Compound & Symmetry & Functional & Energy of formation [eV/atom] \\
\hline
monoclinic YLa2Tl3S6 & C2/m & r²SCAN+rVV10 & -1.73 \\
orthorhombic MoTa & Cmmm & r2SCAN & -0.10 \\
cubic ZnPtTiMg & F-43m & r²SCAN+SOC & -0.63 \\
trigonal Cd2PtY3 & P-3m1 & r2SCAN & -0.69 \\
tetragonal In3NaAs2Se2 & P-4m2 & r²SCAN+rVV10 & -0.65 \\
orthorhombic CuGe2P3 & Imm2 & PBEsol & -0.11 \\
C20H34N4O8Pd & P-1 & r²SCAN+rVV10 & -0.24 \\
cubic gold & Fm-3m & r2SCAN & 0.00 \\